First-principles data

1. strontium bismuth niobium oxide (SrBi2Nb2O9) in Cmc2_1: revPBE+D3 highest phonon at Γ with LO-TO splitting 864 cm⁻¹
2. zinc monoselenide (ZnSe): revPBE+D3 highest phonon at Γ with LO-TO splitting 253 cm⁻¹, LO phonon at Γ 253 cm⁻¹ [measured: zone-centre LO phonon = 251 cm⁻¹ (zincblende)]
3. cubic barium difluoride: DFT-LDA highest phonon at Γ with LO-TO splitting 353 cm⁻¹, LO phonon at Γ 353 cm⁻¹ [measured: zone-centre LO phonon = 338 cm⁻¹ (fluorite, F1u mode, infrared)]